compound  space group  theory  remark  result
CuAuF5  C2/c  r2SCAN+rVV10  -  energy above hull 59 meV/atom; cohesive energy 3.19 eV/atom; density 6.48 g/cm³; formation energy with spin-orbit coupling -1.440 eV/atom
Rb2AuGaH6  No. 8  r2SCAN  -  energy above hull 32 meV/atom; cohesive energy 2.43 eV/atom; density 4.05 g/cm³; formation energy with spin-orbit coupling -0.248 eV/atom
Li2PdF4  No. 14  r2SCAN  -  energy above hull 28 meV/atom; cohesive energy 3.93 eV/atom; density 4.36 g/cm³
Ba2NdAlO5  No. 4  r2SCAN  4f levels left out  energy above hull 14 meV/atom; density 5.78 g/cm³
Fe15O16  No. 1  r2SCAN+U  -  energy above hull 59 meV/atom; density 5.50 g/cm³
Tl2HfF6  No. 164  r2SCAN  -  energy above hull 10 meV/atom; cohesive energy 4.92 eV/atom; density 7.51 g/cm³; formation energy with spin-orbit coupling -3.119 eV/atom
Ba3NpTi2O9  No. 164  r2SCAN+U  -  energy above hull 18 meV/atom; density 6.94 g/cm³
CrZr6I12  No. 148  r2SCAN+rVV10  -  energy above hull 1 meV/atom; cohesive energy 4.00 eV/atom; density 5.46 g/cm³; formation energy with spin-orbit coupling -0.977 eV/atom
CaNiGe2O6  C2/c  r2SCAN+U  -  energy above hull 6 meV/atom; density 4.79 g/cm³
Na2RhCuH6  No. 164  r2SCAN  -  energy above hull 23 meV/atom; cohesive energy 2.82 eV/atom; density 3.26 g/cm³
KH3Se2O8  No. 14  r2SCAN  -  energy above hull 2 meV/atom; cohesive energy 3.52 eV/atom; density 2.85 g/cm³
Pb3Bi2F12  No. 1  r2SCAN  -  energy above hull 56 meV/atom; cohesive energy 3.94 eV/atom; density 7.91 g/cm³; formation energy with spin-orbit coupling -2.413 eV/atom
La2USe5  Pnma  r2SCAN+rVV10  -  energy above hull 0.0 meV/atom; cohesive energy 5.59 eV/atom; density 7.18 g/cm³; formation energy with spin-orbit coupling -2.097 eV/atom
Tl2TcBr2F4  No. 12  r2SCAN+rVV10  -  energy above hull 46 meV/atom; cohesive energy 3.77 eV/atom; density 6.51 g/cm³; formation energy with spin-orbit coupling -1.747 eV/atom
CaYAl3O7  No. 4  r2SCAN  -  energy above hull 30 meV/atom; cohesive energy 6.50 eV/atom; density 3.59 g/cm³
Li2InSbBr6  No. 148  r2SCAN+rVV10  -  energy above hull 110 meV/atom; cohesive energy 2.83 eV/atom; density 3.86 g/cm³; formation energy with spin-orbit coupling -1.068 eV/atom
BaCeCuSe3  No. 63  r2SCAN+rVV10  -  energy above hull 0.0 meV/atom; cohesive energy 4.97 eV/atom; density 5.91 g/cm³
Li2SrRu2O7  No. 139  r2SCAN  -  energy above hull 44 meV/atom; cohesive energy 4.90 eV/atom; density 5.28 g/cm³
InAl2P3  No. 9  r2SCAN  -  energy above hull 3 meV/atom; cohesive energy 3.91 eV/atom; density 3.28 g/cm³
In2CrF6  P-1  r2SCAN+U  -  energy above hull 48 meV/atom; density 4.79 g/cm³
Rb2MnSeS2  No. 12  r2SCAN+rVV10  -  energy above hull 98 meV/atom; cohesive energy 3.41 eV/atom; density 3.43 g/cm³
CsRbSnTeS2  No. 12  r2SCAN+rVV10  -  energy above hull 1 meV/atom; cohesive energy 3.34 eV/atom; density 3.95 g/cm³; formation energy with spin-orbit coupling -1.047 eV/atom
C9H12O4  No. 1  r2SCAN+rVV10  -  energy above hull 186 meV/atom; cohesive energy 4.73 eV/atom; density 1.46 g/cm³
Cs2IrBr2F4  No. 139  r2SCAN+rVV10  -  energy above hull 21 meV/atom; cohesive energy 3.76 eV/atom; density 5.42 g/cm³; formation energy with spin-orbit coupling -2.036 eV/atom
Li3LuSb2  No. 164  r2SCAN  -  energy above hull 0.0 meV/atom; cohesive energy 3.27 eV/atom; density 5.89 g/cm³; formation energy with spin-orbit coupling -0.905 eV/atom
K3CeBi3Se8  No. 166  r2SCAN+rVV10  -  energy above hull 30 meV/atom; cohesive energy 3.52 eV/atom; density 5.29 g/cm³; formation energy with spin-orbit coupling -1.035 eV/atom
KLiMg2Br6  No. 15  r2SCAN+rVV10  -  energy above hull 94 meV/atom; cohesive energy 3.19 eV/atom; density 2.98 g/cm³
Fe6O7F5  P1  r2SCAN+U  -  energy above hull 68 meV/atom; density 4.65 g/cm³
Cs3AcV2S8  No. 164  r2SCAN+rVV10  -  energy above hull 74 meV/atom; cohesive energy 4.36 eV/atom; density 3.58 g/cm³; formation energy with spin-orbit coupling -1.457 eV/atom
NbO(PO4) (niobyl phosphate)  No. 33  r2SCAN  -  energy above hull 0.0 meV/atom; cohesive energy 6.12 eV/atom; density 3.33 g/cm³
LaSc(BO3)2  No. 148  r2SCAN  -  energy above hull 16 meV/atom; cohesive energy 7.03 eV/atom; density 4.24 g/cm³
Li2Mg3F8  No. 64  r2SCAN  -  energy above hull 52 meV/atom; cohesive energy 4.76 eV/atom; density 2.78 g/cm³